First-principles data

compound; symmetry; case; method; shear modulus [GPa]; E-modulus [GPa]
tetragonal BaRu2P2; I4/mmm; -; DFT-PBE; 48.9; 124
hexagonal YbMnB4; P6/mmm; -; DFT (r2SCAN); 172.6; 389
monoclinic TlLuZr3S8; Cm; -; r2SCAN+rVV10; 24; 62
tetragonal LuPt2Cd; I4/mmm; -; DFT (r2SCAN); 55; 147
hexagonal TiMnP; P-62m; -; DFT (r2SCAN); 113; 263
hexagonal SrCo3Ru3As4; P-6m2; -; DFT-PBE; 88; 225
ThS; Fm-3m; -; DFT (r2SCAN); 41; 110
orthorhombic HfZrGa3Bi; Cmcm; -; DFT (r2SCAN); 61; 152
triclinic Na3Ni11Co3O28; P1; no spin; r2SCAN+rVV10; 38.2; 96.5
cubic Li2AgAl; F-43m; -; DFT (r2SCAN); 30; 77
D019 Ti3Ga; P63/mmc; -; DFT-PBE; 56; 144
tetragonal HoNbRu4Ge2; I41/amd; no spin; DFT-PBE; 83; 218
tetragonal Na2NiP; P4/nmm; -; DFT (r2SCAN); 15; 35
tetragonal Nb4SiTe2S2; I4/mmm; -; r2SCAN+rVV10; 41; 100
orthorhombic ZrGe2 (zirconium digermanide); Cmcm; -; DFT (r2SCAN); 79; 193
tetragonal V5Ge3; I4/mcm; no spin; DFT (r2SCAN); 111; 280